DFT results

| formula | space group | method | remark | result |
|---|---|---|---|---|
| orthorhombic Cs2MgICl3 | Immm, orthorhombic | r2SCAN meta-GGA | - | volume of the conventional unit cell (14 atoms) 508.0 Å³ |
| CaF2-type NiSi2 | - | AM05 | - | cell volume (Z = 4) 155.5 Å³ |
| Ba2PdBi | Fm-3m | r2SCAN meta-GGA | - | unit cell volume 560.3 Å³; number of atoms in the cell 16 |
| cubic BaFe4P12 | Im-3, cubic | r2SCAN meta-GGA | - | volume of the unit cell 489.9 Å³; number of formula units Z 2 |
| AlB2-type MgB2 | P6/mmm | PET-OMat-S (machine-learned potential) | - | unit cell volume 28.85 Å³; number of formula units Z 1 |
| ScIr2Co | C2/m | BEEF-vdW | - | unit cell volume 117.0 Å³; number of atoms in the cell 8 |
| Ag2HgHfSTe3 | Cm | PET-OMAD-S (machine-learned potential) | - | unit cell volume (16 atoms) 480.5 Å³ |
| Ga4NAs2Sb | I-4 | DFT-LDA | - | volume of the unit cell 321.0 Å³; number of formula units Z 2 |
| cubic BaRa3F8 | Pm-3m, cubic | r2SCAN-L | - | unit cell volume 252.9 Å³; number of formula units Z 1; volume per atom 21.07 Å³ |
| CdCuCoF6 | P-31c | PBE+U | - | cell volume (18 atoms) 238.9 Å³ |
| rhombohedral Rb2LiAs7 | R3, rhombohedral | HSEsol | - | unit cell volume (hexagonal axes) 951.0 Å³; number of atoms in the cell 30 |
| Ta3Pb | I-42m | HSEsol | - | cell volume 622.8 Å³; number of atoms in the cell 32; volume per atom 19.46 Å³ |
| tetragonal CdAu5Al | P4/mmm, tetragonal | PET-OMat-S (machine-learned potential) | - | cell volume V 130.7 Å³; number of atoms in the cell 7; volume per atom 18.67 Å³ |
| rhombohedral SrMgAgZn | R3m, rhombohedral | PET-MAD-S 1.6 (machine-learned potential) | - | cell volume V (hexagonal axes) 309.8 Å³; number of formula units Z 3 |
| trigonal Ca6SO2Br6 | P-31m, trigonal | r2SCAN+D3(BJ)-ATM | - | unit cell volume (15 atoms) 372.8 Å³ |
| tetragonal Fe5Co2Ge | I4/mmm, tetragonal | GGA-PBEsol | - | cell volume V 181.0 Å³; number of atoms in the cell 16 |
| cubic Bi2O3 | I2_13, cubic | r2SCAN meta-GGA | - | unit-cell volume 463.8 Å³; number of atoms in the cell 20 |
| rhombohedral Ti2Ge3C5 | R3m, rhombohedral | r2SCAN meta-GGA | - | unit-cell volume (hexagonal axes, Z = 3) 372.1 Å³ |
| TiTaW2Mo4 | P4/mmm | PET-MAD-S 1.6 (machine-learned potential) | - | unit cell volume 128.6 Å³; number of formula units Z 1 |
| monoclinic BaSr2Mg2As4 | C2/m, monoclinic | r2SCAN meta-GGA | - | unit cell volume 499.3 Å³; number of formula units Z 2; volume per atom 27.74 Å³ |
| trigonal InB3N3As | P3m1, trigonal | HSE06 hybrid DFT | doubtful: it relaxed to a cell whose proportions differ from the given one's by over 8% | volume of the unit cell 106.5 Å³; number of atoms in the cell 8 |
| tetragonal Pb2HfZrO6 | P4/mmm, tetragonal | MACE-MPA-0 (machine-learned potential) | - | volume of the conventional unit cell (10 atoms) 146.3 Å³ |
| orthorhombic TlThVTe5 | Pmma, orthorhombic | r2SCAN meta-GGA | - | volume of the unit cell 534.1 Å³; number of atoms in the cell 16 |
| tetragonal Hf2PbAs3 | P-4m2, tetragonal | HISS | - | cell volume 123.3 Å³; number of atoms in the cell 6 |